First-principles data

With r2SCAN, we obtain for Mn2NiSn3 (Cmmm) a mean Mn Bader volume of 13.0 Å^3, a mean Ni Bader volume of 14.4 Å^3 and a mean Sn Bader volume of 24.7 Å^3.
Calculations on Sc2Co2Ge2C (C2/m) with r2SCAN yield a mean Sc Bader volume of 10.9 Å^3, a mean Co Bader volume of 12.7 Å^3, a mean Ge Bader volume of 19.9 Å^3 and a mean C Bader volume of 12.6 Å^3.
With r2SCAN+rVV10, we obtain for Ca2IrSb2 (C2/m) a mean Ca Bader volume of 14.5 Å^3, a mean Ir Bader volume of 29.1 Å^3 and a mean Sb Bader volume of 32.9 Å^3.
With r2SCAN, we obtain for ordered SnAs0.75P0.25 (P4/mmm) a mean Sn Bader volume of 21.3 Å^3, a mean As Bader volume of 25.3 Å^3 and a mean P Bader volume of 24.5 Å^3.
With r2SCAN, we obtain for perovskite CaPdH3 a mean Ca Bader volume of 13.1 Å^3, a mean Pd Bader volume of 19.2 Å^3 and a mean H Bader volume of 6.1 Å^3.
With r2SCAN, we obtain for Nb4GaGe (P4/mcc) a mean Nb Bader volume of 16.9 Å^3, a mean Ga Bader volume of 16.9 Å^3 and a mean Ge Bader volume of 17.6 Å^3.
With r2SCAN, we obtain for SrZnZr2N4 (Cmcm) a mean Sr Bader volume of 16.2 Å^3, a mean Zn Bader volume of 9.5 Å^3, a mean Zr Bader volume of 11.1 Å^3 and a mean N Bader volume of 14.6 Å^3.
With r2SCAN+rVV10, we obtain for CoTa4Te4 (Pbam) a mean Co Bader volume of 13.1 Å^3, a mean Ta Bader volume of 15.4 Å^3 and a mean Te Bader volume of 39.4 Å^3.
Calculations on NaB15 (I2_12_12_1) with r2SCAN yield a mean Na Bader volume of 7.3 Å^3 and a mean B Bader volume of 7.6 Å^3.
With r2SCAN+rVV10, we obtain for C21H12F3NO3 (P-1) a mean C Bader volume of 9.5 Å^3, a mean H Bader volume of 6.1 Å^3, a mean O Bader volume of 16.2 Å^3, a mean N Bader volume of 13.9 Å^3 and a mean F Bader volume of 15.6 Å^3.
Calculations on Ba2Au15Sn2 (R-3m) with r2SCAN yield a mean Ba Bader volume of 24.2 Å^3, a mean Au Bader volume of 20.6 Å^3 and a mean Sn Bader volume of 21.7 Å^3.
Calculations on KLaTiS4 (P21/m) with r2SCAN+rVV10 yield a mean K Bader volume of 21.7 Å^3, a mean La Bader volume of 21.3 Å^3, a mean Ti Bader volume of 9.8 Å^3 and a mean S Bader volume of 33.4 Å^3.
Calculations on ZrCu4Si2 (P4_2/mnm) with r2SCAN yield a mean Zr Bader volume of 14.2 Å^3, a mean Cu Bader volume of 12.2 Å^3 and a mean Si Bader volume of 15.4 Å^3.
With r2SCAN, we obtain for HoTl (Pm-3m) a mean Ho Bader volume of 19.3 Å^3 and a mean Tl Bader volume of 33.4 Å^3.
Calculations on Sr2FeHfO6 (Fm-3m) with r2SCAN+U yield a mean Sr Bader volume of 16.1 Å^3, a mean Fe Bader volume of 6.7 Å^3, a mean Hf Bader volume of 9.5 Å^3 and a mean O Bader volume of 13.0 Å^3.
Calculations on ordered CaMg0.2Zn0.8 (P4/mmm) with r2SCAN yield a mean Ca Bader volume of 16.0 Å^3, a mean Mg Bader volume of 39.8 Å^3 and a mean Zn Bader volume of 34.3 Å^3.
Calculations on ZrIn (P4/mmm) with r2SCAN yield a mean Zr Bader volume of 18.4 Å^3 and a mean In Bader volume of 25.5 Å^3.
With r2SCAN, we obtain for Pd12Au6In (R-3) a mean Pd Bader volume of 15.4 Å^3, a mean Au Bader volume of 17.2 Å^3 and a mean In Bader volume of 14.3 Å^3.
Calculations on SnGeAsP (P3m1) with r2SCAN+rVV10 yield a mean Sn Bader volume of 23.7 Å^3, a mean Ge Bader volume of 19.3 Å^3, a mean As Bader volume of 25.5 Å^3 and a mean P Bader volume of 26.5 Å^3.
Calculations on NaLiUF6 (P4_2nm) with r2SCAN+U yield a mean Na Bader volume of 7.8 Å^3, a mean Li Bader volume of 3.2 Å^3, a mean U Bader volume of 17.5 Å^3 and a mean F Bader volume of 16.5 Å^3.
Calculations on Ba2AgSe3 (Cmcm) with r2SCAN+rVV10 yield a mean Ag Bader volume of 21.9 Å^3, a mean Ba Bader volume of 27.6 Å^3 and a mean Se Bader volume of 36.1 Å^3.
With r2SCAN+rVV10, we obtain for C4H12I5N (C2/c) a mean C Bader volume of 9.3 Å^3, a mean H Bader volume of 6.5 Å^3, a mean N Bader volume of 7.3 Å^3 and a mean I Bader volume of 47.3 Å^3.
With r2SCAN+rVV10, we obtain for C11H9BrN2O2 (P-1) a mean C Bader volume of 9.5 Å^3, a mean H Bader volume of 5.3 Å^3, a mean O Bader volume of 16.0 Å^3, a mean N Bader volume of 16.3 Å^3 and a mean Br Bader volume of 36.5 Å^3.
With r2SCAN, we obtain for CsBaSbF6 (P3) a mean Cs Bader volume of 33.0 Å^3, a mean Ba Bader volume of 24.5 Å^3, a mean Sb Bader volume of 16.2 Å^3 and a mean F Bader volume of 14.9 Å^3.